Crystal & Space group & Functional & Remark & Result \\
\hline
monoclinic silver copper fluoride (AgCu$_4$F$_8$) & C2/m, monoclinic & DFT-r2SCAN & - & unit-cell volume (26 atoms) 384.0 Å³ \\
monoclinic Na$_2$Lu$_2$S$_3$O & C2, monoclinic & PET-OMAD-S+D3(BJ) (machine-learned potential) & doubtful: the cell's symmetry or starting geometry may have kept it from a lower structure & unit-cell volume 290.4 Å³; number of atoms in the cell 16 \\
trigonal Sc$_3$Hf$_2$WOs$_6$ intermetallic & P$\bar{3}$m1, trigonal & DFT-r2SCAN & - & unit-cell volume 196.1 Å³; number of atoms in the cell 12 \\
triclinic Ba$_2$B$_{10}$O$_{17}$ & P$\bar{1}$, triclinic & DFT-r2SCAN & - & unit-cell volume 625.2 Å³; number of formula units Z 2; volume per atom 10.78 Å³ \\